DFT results

formula, symmetry, theory, result
Te2IBr, #12, r2SCAN+D4, volume of the unit cell 600.5 Å³; number of formula units Z 4; volume per atom 37.53 Å³
LuLa3Se6, #58, revPBE, volume of the unit cell (Z = 4) 1128 Å³
AlGaAs2, #166, LDA, "volume of the unit cell (hexagonal axes, 12 atoms) 217.4 Å³"
AgLi4Cl3Br2, #71, PBEsol, volume of the unit cell 373.8 Å³; number of atoms in the cell 20
CoBaF6, #166, r2SCAN+rVV10, "volume of the unit cell (hexagonal axes, Z = 3) 329.2 Å³"
Sc4P3S, #65, vdW-DF3-opt2, volume of the unit cell (Z = 2) 290.2 Å³
SnPbCu8, #63, r2SCAN, volume of the unit cell (Z = 4) 604.0 Å³
Cd2GeSe4, #82, LDA, volume of the unit cell 351.3 Å³; number of atoms in the cell 14
Ga2SrAsPO7, #146, HSE06, volume of the unit cell (hexagonal axes) 576.9 Å³; number of formula units Z 3
AgPO3, #227, PET-MAD-S 1.6+D3(BJ) (machine-learned potential), volume of the unit cell 768.0 Å³; number of atoms in the cell 80
CaSbTe2, P4/mmm, PBEsol, volume of the unit cell 124.0 Å³; number of atoms in the cell 4
AlPtPd2, #123, LDA, volume of the unit cell (4 atoms) 55.82 Å³; volume per atom 13.95 Å³